When quartz-type boron phosphate is calculated with r2SCAN, the net magnetization is 0.00 μB/atom. When monoclinic CoNiRh4 (space group C2/m) is calculated with r2SCAN, the net magnetization is 0.00 μB/atom. We ran rVV10 on tetragonal manganese dihydride (space group I4/mmm) (remark: not the ground state) and found that its net magnetization is 0.00 μB/atom. We ran r2SCAN on MnAgAu4Al2 (space group R-3m) and found that its net magnetization is 0.00 μB/atom. When monoclinic AgCdCl4 (space group P2_1/c) is calculated with r2SCAN+rVV10, the net magnetization is 0.00 μB/atom. We ran LDA on TaTiCo2 (space group P4/mmm) (1 + 1 superlattice) and found that its net magnetization is 0.00 μB/atom. Experimentally, ZrCo2Al (L2_1, Fm-3m) has a saturation moment per atom of 0.152 μB. We ran r2SCAN on cubic ZrCo2Al (space group Pm-3m) and found that its net magnetization is 0.31 μB/atom. We ran r2SCAN on monoclinic Sr7AuGa16Te16Se16 (space group P2) and found that its net magnetization is 0.00 μB/atom. When monoclinic NiMo2O7 (space group P2_1/c) is calculated with r2SCAN+U+rVV10, the net magnetization is 0.00 μB/atom. When BaCa2Cl6 (space group P-31m) is calculated with r2SCAN, the net magnetization is 0.00 μB/atom. We ran PBE+D3 on cubic CeIn3 (space group Pm-3m) (remark: in its own antiferromagnetic order) and found that its net magnetization is 0.00 μB/atom. When rhombohedral Li6MgTe4 (space group R-3m) is calculated with r2SCAN+rVV10, the net magnetization is 0.00 μB/atom. We ran r2SCAN on K3YIr2O9 (space group P63/mmc) and found that its net magnetization is 0.00 μB/atom. We ran r2SCAN+U on K2PuCl6 (space group C2/m) and found that its net magnetization is 0.44 μB/atom. When orthorhombic GdSeBr (space group Pmmn) is calculated with r2SCAN+rVV10, the net magnetization is 0.00 μB/atom. We ran r2SCAN+U on double perovskite Sr2CoTeO6 and found that its net magnetization is 0.00 μB/atom. We ran r2SCAN on U4Os7Si6 (space group I4/mmm) (remark: the magnetic order is undecided) and found that its net magnetization is 0.47 μB/atom. When cubic Rh2CoGe (space group Fm-3m) is calculated with r2SCAN, the net magnetization is 0.73 μB/atom. When monoclinic TaMo2O8 (space group Cm) is calculated with r2SCAN+U, the net magnetization is 0.00 μB/atom. When half-Heusler GdPdBi is calculated with HSE06 (remark: in its own antiferromagnetic order), the net magnetization is 0.00 μB/atom. When rhombohedral EuPuN2 (space group R-3m) is calculated with r2SCAN, the net magnetization is 2.75 μB/atom. When AmS2I2 (space group P-1) is calculated with r2SCAN+rVV10, the net magnetization is 0.00 μB/atom. We ran r2SCAN+rVV10 on tetragonal Y3O3TeCl (space group P4/nmm) and found that its net magnetization is 0.00 μB/atom. When CrHfAs2 (space group P-3m1) (-2% biaxial strain in the (0001) plane) is calculated with HSE06, the net magnetization is 0.00 μB/atom.